Simulation summary

Within PBEsol, Sc2RuPd (space group Fm-3m) is found to have a magnetic moment of 0.00 μB/formula unit. Cs<sub>2</sub>IrClBr<sub>5</sub> (space group I4mm, No. 107) was studied in HSE12s (remark: another spin order may be lower), where its magnetic moment equals 1.00 μB/formula unit. K<sub>3</sub>PuO<sub>4</sub>(OH)<sub>2</sub>·2H<sub>2</sub>O (space group P2<sub>1</sub>/c, No. 14) was studied in r2SCAN, where its magnetic moment equals 1.00 μB/formula unit. K4MnFe3O8 (space group P-4) was studied in HSE06, where its magnetic moment equals 1.00 μB/formula unit.